| formula | space group | theory | remark | magnetic moment [μB per formula unit] |
|---|---|---|---|---|
| Mo4Ni2C | Fd-3m, #227 | PBE | - | 0.00 |
| Sr2RuO2S2 | I4/mmm, #139 | PBEsol | another spin order may be lower | 1.77 |
| La2Mn4RhB4 | Fmmm, #69 | PBEsol | another spin order may be lower | 5.73 |
| Fe3IrN | Pm-3m | r2SCAN | - | 9.43 |
| NaFe2OsO6 | R3, #146 | r2SCAN | - | 7.0 |
| OsBeGe | I4mm | r2SCAN | - | 0.00 |
| NaC8 | P6/mmm | r²SCAN+rVV10 | - | 0.00 |
| HfFe6Al6 | C2/m | r2SCAN | - | 12.63 |
| Rb3ScV2O8 | P-3m1, #164 | r2SCAN | - | 0.00 |
| SrNiO3 | R-3m | PBEsol | other calculations of this phase find no net moment | 1.07 |
| Ac2NiCoO6 | R-3, #148 | r²SCAN+U | - | 3.0 |
| Ru3PtNi2 | P3m1, #156 | PBEsol | another spin order may be lower | 1.07 |